Simulation summary

[r²SCAN+rVV10 shifted to the HSE06 gap] CsPCl4 (C2/m): index of refraction at 589 nm along a principal axis tilted 18° from a = 1.73, refractive index along the b axis at 589 nm = 1.82, principal refractive index at 589 nm (axis inclined 38° to c) = 1.82
[r2SCAN meta-GGA] Hf7Ca2O16 (R-3): ΔE_hull = 3 meV per atom, E_coh = 7.51 eV atom⁻¹, mass density = 8.64 g/cm³, formation energy with SOC = -3.735 eV atom⁻¹ [observed: density = 8.346 g/cm³ (powder)]
[r2SCAN meta-GGA] InCuPd (I4mm): 11 component of the elastic stiffness tensor in Voigt notation = 134 GPa, 12 component of the elastic stiffness tensor in Voigt notation = 132 GPa, 13 component of the elastic stiffness tensor in Voigt notation = 124 GPa, 33 component of the elastic stiffness tensor in Voigt notation = 187 GPa, 44 component of the elastic stiffness tensor in Voigt notation = 53.6 GPa, 66 component of the elastic stiffness tensor in Voigt notation = 71.7 GPa
[r2SCAN meta-GGA] BeK2H4 (Pnma): r²SCAN bandgap excluding SOC = 5.28 eV
[HSE06 hybrid DFT] BeCd4S5 (I-4): calculated E_g (direct) = 2.64 eV
[r2SCAN meta-GGA] Cu4Mg2Ca (I4/mcm) (remark: elastically unstable): mass density = 4.72 g/cm³
[r2SCAN meta-GGA] ZnRu (P-6m2): mass density = 10.03 g/cm³, ΔE vs. competing phases = 155 meV per atom, E_coh = 3.85 eV atom⁻¹, density of states at the Fermi energy = 0.48 per eV per atom
[r2SCAN meta-GGA] Ga5BaSi3 (P21/m), spin polarization neglected: mass density = 4.81 g/cm³, E_coh = 3.58 eV atom⁻¹, density of states at the Fermi energy = 0.179 per eV per atom